DFT results

Within r²SCAN+rVV10, AgAuBr2Cl2 [C2/c] is found to have a nearest-neighbour bond length d(Au–Cl) of 2.31 Å, a nearest-neighbour bond length d(Au–Br) of 2.46 Å and a nearest-neighbour bond length d(Ag–Cl) of 2.70 Å. Within DFT (r2SCAN), InTa2Se2S2 [Imm2] is found to have a nearest-neighbour bond length d(Ta–S) of 2.44 Å, a nearest-neighbour bond length d(Ta–Se) of 2.60 Å and a nearest-neighbour bond length d(In–Se) of 3.15 Å. Within DFT (r2SCAN), Hf2ZrAuN [P4/mmm] is found to have a nearest-neighbour bond length d(Hf–N) of 2.19 Å, a nearest-neighbour bond length d(Zr–N) of 2.22 Å and a nearest-neighbour bond length d(Zr–Au) of 3.10 Å. Rb4PbP2S8 [Ibam] was studied in r²SCAN+rVV10, where its nearest-neighbour bond length d(P–S) equals 2.03 Å, its nearest-neighbour bond length d(Pb–S) equals 3.11 Å and its nearest-neighbour bond length d(Rb–S) equals 3.21 Å. Within r²SCAN+rVV10, Cs4AuHF2 [P2/m] is found to have a nearest-neighbour bond length d(Cs–F) of 2.95 Å, a nearest-neighbour bond length d(Cs–H) of 3.26 Å and a nearest-neighbour bond length d(Cs–Au) of 3.39 Å. CsIrS2 [R-3m] was studied in DFT (r2SCAN), where its nearest-neighbour bond length d(Ir–S) equals 2.43 Å and its nearest-neighbour bond length d(Cs–S) equals 3.37 Å. Within r²SCAN+rVV10, Ba3HoInS6 [R-3c] is found to have a nearest-neighbour bond length d(In–S) of 2.63 Å, a nearest-neighbour bond length d(Ho–S) of 2.75 Å and a nearest-neighbour bond length d(Ba–S) of 3.16 Å. Within r²SCAN+rVV10, FrNa2PS4 [I-42m] is found to have a nearest-neighbour bond length d(P–S) of 2.05 Å, a nearest-neighbour bond length d(Na–S) of 2.83 Å and a nearest-neighbour bond length d(Fr–S) of 3.51 Å. Within DFT (r2SCAN), YAg4In [F-43m] is found to have a smallest silver–silver separation d_min of 2.77 Å, a nearest-neighbour bond length d(Ag–In) of 3.25 Å and a nearest-neighbour bond length d(Y–Ag) of 3.25 Å. Within DFT (r2SCAN), LiSiBS4 [I-4] is found to have a nearest-neighbour bond length d(B–S) of 1.94 Å, a nearest-neighbour bond length d(Si–S) of 2.14 Å and a nearest-neighbour bond length d(Li–S) of 2.42 Å. Y8Pd2Pt [C2/m] was studied in DFT (r2SCAN), where its nearest-neighbour bond length d(Y–Pd) equals 2.80 Å and its nearest-neighbour bond length d(Y–Pt) equals 2.97 Å. Within DFT (r2SCAN), Rb2PbO3 [Pnma] is found to have a nearest-neighbour bond length d(Pb–O) of 2.03 Å and a nearest-neighbour bond length d(Rb–O) of 2.80 Å. Fr2TlCuBr6 [Fm-3m] was studied in r²SCAN+rVV10, where its nearest-neighbour bond length d(Cu–Br) equals 2.59 Å, its nearest-neighbour bond length d(Tl–Br) equals 2.85 Å and its nearest-neighbour bond length d(Fr–Br) equals 3.85 Å. Y3Pd3Al8 [Immm] was studied in DFT (r2SCAN), where its nearest-neighbour bond length d(Pd–Al) equals 2.52 Å, its nearest-neighbour bond length d(Y–Pd) equals 3.10 Å and its nearest-neighbour bond length d(Y–Al) equals 3.11 Å. BaCuGe [P2_13] was studied in DFT (r2SCAN), where its nearest-neighbour bond length d(Cu–Ge) equals 2.41 Å and its nearest-neighbour bond length d(Ba–Cu) equals 3.22 Å. Within r²SCAN+U+rVV10, MoN2F5 [Immm] is found to have a smallest nitrogen–nitrogen separation d_min of 1.09 Å and a nearest-neighbour bond length d(Mo–F) of 1.84 Å.